Within r2SCAN shifted to the HSE06 gap, Tl3BS3 in P21/m, No. 11 is found to have a theoretical absorption onset relative to the band gap of 0.39 eV, a direct optical absorption onset E_onset at 10 μm⁻¹ of 2.75 eV, an α_dir(589 nm) of 0.53 per μm and an ideal solar cell efficiency for a 0.5 μm thick absorber with direct absorption only of 14.9 %.
Within r2SCAN+rVV10 shifted to the HSE06 gap, BiIn3Se6 in P21/m is found to have a theoretical absorption onset relative to the band gap of 0.26 eV, a direct optical absorption onset E_onset at 10 μm⁻¹ of 2.29 eV, an α_dir(589 nm) of 4.5 per μm and an ideal solar cell efficiency for a 0.5 μm thick absorber with direct absorption only of 22.3 %.
Within r2SCAN+U shifted to the HSE06 gap, Ac2FePuO8 in P-1, No. 2 is found to have a theoretical absorption onset relative to the band gap of 0.56 eV, a direct optical absorption onset E_onset at 10 μm⁻¹ of 2.89 eV, an α_dir(589 nm) of 0.00 per μm and an ideal solar cell efficiency for a 0.5 μm thick absorber with direct absorption only of 7.8 %.
Within r2SCAN+rVV10 shifted to the HSE06 gap, TlBr3 in C2/m, No. 12 is found to have a theoretical absorption onset relative to the band gap of 0.16 eV, a direct optical absorption onset E_onset at 10 μm⁻¹ of 2.92 eV, an α_dir(589 nm) of 0.00 per μm and an ideal solar cell efficiency for a 0.5 μm thick absorber with direct absorption only of 11.5 %.
Within r2SCAN+rVV10 shifted to the HSE06 gap, KAuTe in Pmma is found to have a theoretical absorption onset relative to the band gap of 0.51 eV, a direct optical absorption onset E_onset at 10 μm⁻¹ of 1.90 eV and an ideal solar cell efficiency for a 0.5 μm thick absorber with direct absorption only of 18.1 %.
RbCuPaTe3 in Cmcm was studied in r2SCAN+rVV10 shifted to the HSE06 gap, where its theoretical absorption onset relative to the band gap equals 0.23 eV, its direct optical absorption onset E_onset at 10 μm⁻¹ equals 3.08 eV, its α_dir(589 nm) equals 2.2 per μm and its ideal solar cell efficiency for a 0.5 μm thick absorber with direct absorption only equals 17.1 %.
PuHfO3 in Pnma, No. 62 was studied in r2SCAN shifted to the HSE06 gap, where its theoretical absorption onset relative to the band gap equals 0.06 eV, its direct optical absorption onset E_onset at 10 μm⁻¹ equals 1.58 eV, its α_dir(589 nm) equals 27 per μm and its ideal solar cell efficiency for a 0.5 μm thick absorber with direct absorption only equals 31.4 %.
KTlReBr6 in P-31c, No. 163 was studied in r2SCAN+rVV10 shifted to the HSE06 gap, where its theoretical absorption onset relative to the band gap equals 0.05 eV, its direct optical absorption onset E_onset at 10 μm⁻¹ equals 2.91 eV, its α_dir(589 nm) equals 0.00 per μm and its ideal solar cell efficiency for a 0.5 μm thick absorber with direct absorption only equals 7.7 %.